DFT results

rutile zinc fluoride (space group P4_2/mnm, tetragonal) was studied in PBE+D3, where its highest phonon frequency as q → 0 including the nonanalytic term equals 496 1/cm.
Within rVV10, TiN (titanium nitride) (remark: the same as without the splitting, since it is a metal in rVV10) is found to have a highest phonon frequency as q → 0 including the nonanalytic term of 496 1/cm.